Calculated properties

Formula; Symmetry; Theory; Result
ScWV4; F-43m; PET-OMAD-S (machine-learned potential); "volume of the conventional unit cell 348.9 Å³; number of atoms in the cell 24; volume per atom 14.54 Å³"
LaReN3; Pm-3m; r²SCAN+rVV10; "volume of the conventional unit cell 60.90 Å³; number of formula units Z 1; volume per atom 12.18 Å³"
K2EuGeSe5; P2_1/c; r²SCAN0; "volume of the conventional unit cell 1060 Å³; number of atoms in the cell 36; volume per atom 29.44 Å³"
ordered Ga0.75Al0.25As; Pm; GFN1-xTB (tight binding); volume of the conventional unit cell (8 atoms) 187.2 Å³